First-principles data

At the HSE06 level, neutral In on the Hf site (13-fold site) in Hf6PdIn2 (P-62m, hexagonal) (27-atom supercell, referenced to the pure elements) (remark: doubtful: it includes the strain energy of another functional's geometry) shows an energy of formation of 0.4 eV. At the r2SCAN level, Rb4YNp3O12 (Im-3m) shows an electron effective mass for density of states calculations of 1.7 m_e, an effective density of states in the conduction band at room temperature of 5.6e+19 per cm³, a spacing of the two lowest conduction bands in the spin channel of the CBM of 0.01 eV, an energy distance to the bottom of the conduction band of opposite spin of 0.25 eV, an effective mass of a hole (m*_h) of 11 m_e and a valence-band density-of-states effective mass of 6.9 m_e. At the r²SCAN+D3(BJ) level, Hg3GeO4 (P1) (+1.5% biaxial strain in the (100) plane, other dimensions held) shows an average distance from each atom to its closest neighbor of 1.905 Å, a shortest Ge nearest-neighbour distance of 1.744 Å and a maximum first-shell Ge–neighbour separation r_max of 1.787 Å. At the r²SCAN+rVV10 shifted to the HSE06 gap level, ordered Ba0.25Ca0.75S (P6_3/mmc, hexagonal) shows a long-wavelength refractive index of 2.15, an ε_∞ of 4.62, a n at 589 nm of 2.24, an optical birefringence (λ → ∞) of 0.028, a birefringence at 589 nm of 0.041 and an Abbe no. of 18. At the r²SCAN + spin-orbit coupling level, electrons in MgTiIrGa (F-43m) (remark: The undoped crystal's own electrons and holes change the coefficient by 10 μV/K or more up to 10¹⁹ per cm³ at 900 K, and the second set's often at heavier doping and lower temperature too. Those values hang on the gap, and on giving electrons and holes the same relaxation time. HSE06 gives these bands a gap of 1.49 eV) shows a (S²σ/τ)_max at room temperature of 48 ×10¹⁰ W/(m K² s), a (S²σ/τ)_max at T = 600 K of 77 ×10¹⁰ W/(m K² s) and a (S²σ/τ)_max at T = 900 K of 89 ×10¹⁰ W/(m K² s). At the r²SCAN+U level, Rb2Mn(HPO4)(H2PO4)F2 (P2_1, monoclinic) shows a heat of formation of -2.3 eV per atom. At the r²SCAN with HSE06 band edges level, CuGeAsS (R3m) shows a p-type pinning level above the valence band edge of -0.77 eV and an n-type Fermi-level limit below the conduction band edge of -0.48 eV. At the r2SCAN level, Na2MgRhO4 (P2/m) shows a volume-specific absorption cross-section σ_abs/V of a small sphere in H₂O (400–700 nm) of 6.7 μm²/μm³ and a volume-specific absorption cross-section σ_abs/V of a small sphere in H₂O (700–1350 nm) of 2.8 μm²/μm³. According to HSE06 + spin-orbit coupling, electrons in ordered AlSb0.5P0.5 (I-42d, tetragonal) has a (S²σ/τ)_max at room temperature of 8.3 ×10¹⁰ W/(m K² s), a (S²σ/τ)_max at T = 600 K of 24 ×10¹⁰ W/(m K² s) and a (S²σ/τ)_max at T = 900 K of 44 ×10¹⁰ W/(m K² s). According to r²SCAN+rVV10 and r²SCAN, WMo3Te2Se6 (P3m1) has a single-crystal elastic constant C11 of 176 GPa, a single-crystal elastic constant C12 of 41.0 GPa, a single-crystal elastic constant C13 of 11.4 GPa, a single-crystal elastic constant C33 of 47.0 GPa, a single-crystal elastic constant C44 of 16.1 GPa and a single-crystal elastic constant C14 of 0.0 GPa. According to r²SCAN+rVV10, Li2SeCl6 (R-3, rhombohedral) has a main component V_zz of the EFG tensor at Li of 0.00 ×10²¹ V/m², a main component V_zz of the EFG tensor at Se of -0.22 ×10²¹ V/m², a η_Q(Se) of 0.00, a main component V_zz of the EFG tensor at Cl of 20.6 ×10²¹ V/m², a η_Q(Cl) of 0.05 and a magnitude of C_Q(Cl) of 40.7 MHz. According to SevenNet-0 (machine-learned potential), CaMgAu4 (F-43m, cubic) has a cell volume per atom of 21 Å^3/atom. At the r2SCAN level, KNaS (Pnma, orthorhombic) (for T = 300 K) shows a median phonon MFP for thermal transport of 12 nm, a median v_g of heat-carrying phonons of 2.4 km/s and a median relaxation time of heat-carrying phonons of 4.7 ps. According to r2SCAN, Ti5Sn3S (P6_3/mcm, hexagonal) (remark: metallic, and in good metals electrons carry most of the heat) has a ratio of bulk modulus to shear modulus of 1.59, a P-wave velocity V_P of 5.85 km/s, a transverse sound velocity of 3.42 km/s, an average acoustic velocity of 3.80 km/s, a Θ_D of 432 K and a κ_L,min of 1.0 W/(m·K). According to r2SCAN, CaNiGeSi2 (I4mm, tetragonal) has a density of electronic states g(E) within roughly 0.2 eV on either side of the Fermi level of 0.270 states/eV per atom. According to r²SCAN+rVV10, Rb3Bi3UTe8 (R-3m, rhombohedral) has a U 5f PDOS per atom integrated over occupied states of 2.9, a VBM-referenced center of mass of the occupied U 5f partial DOS of -0.43 eV, a Te 5s PDOS per atom integrated over occupied states of 1.8, a VBM-referenced center of mass of the occupied Te 5s partial DOS of -10.21 eV, a Te 5p PDOS per atom integrated over occupied states of 4.6 and a VBM-referenced center of mass of the occupied Te 5p partial DOS of -1.69 eV. According to r2SCAN, BaMgAl (I4/mmm, tetragonal) (+2% strain along the [110] axis, no transverse cell relaxation) has a density of electronic states g(E) within roughly 0.2 eV on either side of the Fermi level of 0.651 states/eV per atom, a ΔE vs. the undeformed cell of 2.239 meV per atom and a σ (uniaxial, tension positive) of 1.058 GPa. At the r²SCAN+rVV10 level, the (010) facet of Ba7Al4Sb9 (Pmmn, orthorhombic) (top layer Ba, then Sb and Ba2AlSb2) shows a workfunction of 2.7 eV. At the r2SCAN level, molybdenum triboride (R-3m, rhombohedral) shows a N(E_F) of 0.11 per eV per atom. At the r2SCAN level, La3Mg4Zn4 (Immm, orthorhombic) shows a nearest-neighbour Mg–Zn distance of 2.78 Å and a nearest-neighbour La–Zn distance of 3.18 Å. According to r²SCAN+rVV10 with HSE06 band edges, the MoSe2(0001)/RuSb2(010) heterointerface has a valence band step from RuSb2 to MoSe2 of 0.04 eV and a conduction band step from RuSb2 to MoSe2 of 0.92 eV. According to r²SCAN+rVV10, Pm-3n Nb3Te(100) on Pm-3n Nb3Sn(100) has an ideal work of separation of 4.90 J m-2, a shortest nearest-neighbour distance across the interface of 2.65 Å and a ΔΦ (Nb3Te relative to Nb3Sn) of -0.34 eV. According to r2SCAN, TaRhIrGa (I-4m2, tetragonal) has a volume-specific absorption cross-section σ_abs/V of a small sphere in H₂O (400–700 nm) of 7.6 μm²/μm³ and a volume-specific absorption cross-section σ_abs/V of a small sphere in H₂O (700–1350 nm) of 3.3 μm²/μm³. According to r2SCAN, LaPtAs (P6_3/mmc, hexagonal) has an average Bader volume of La of 20.9 Å3, an average Bader volume of Pt of 24.7 Å3 and an average Bader volume of As of 22.1 Å3. At the r2SCAN level, HfTa2B6 (P6/mmm, hexagonal) shows a cell volume per atom of 9 Å^3/atom. At the r2SCAN level, Pt6AuZn (P4/mmm, tetragonal) shows a Pt 5d PDOS per atom integrated over occupied states of 9.0, a platinum 5d band centre (filled states only, Fermi level at zero) of -3.24 eV, an Au 5d PDOS per atom integrated over occupied states of 9.7, a gold 5d band centre (filled states only, Fermi level at zero) of -4.49 eV, a Zn 3d PDOS per atom integrated over occupied states of 10 and a zinc 3d band centre (filled states only, Fermi level at zero) of -7.21 eV. According to PBEsol, the (101) facet of LaPdBi2 (P4/nmm, tetragonal) (film 8.4 angstroms in thickness) has a density of electronic states g(E) within roughly 0.2 eV on either side of the Fermi level of 0.704 states/eV per atom. According to r²SCAN+rVV10, Al(100) grown on YB4(001) has an ideal work of separation of 2.52 J m-2, a shortest nearest-neighbour distance across the interface of 2.25 Å and a ΔΦ (Al relative to YB4) of 0.999 eV. At the HSE06 level, HgPtTeO6 (P-31c) shows a theoretical minimum direct band gap of 2.35 eV, a theoretical energy gap including spin-orbit interaction of 2.17 eV and a theoretical smallest same-k valence-to-conduction gap with SOC of 2.25 eV. At the r2SCAN level, Ca3MgU2N6 (C2/m, monoclinic) shows a theoretical E_gap of 0.8 eV. At the r2SCAN level, Gd2SCl4 (C2/c, monoclinic) (for T = 300 K) shows a κ_ph ∥ a of 0.81 W/(m·K), a κ_lat (b axis) of 0.92 W/(m·K) and a κ_L along c of 1.5 W/(m·K). At the PBEsol level, ordered Mg0.4Cd0.6S0.6Se0.4 (R3m, rhombohedral) ((0001) biaxial strain, ε = -3%) shows a wavenumber of the lowest-lying optical phonon at the Brillouin zone centre (negative if imaginary) of 23.87 cm⁻¹.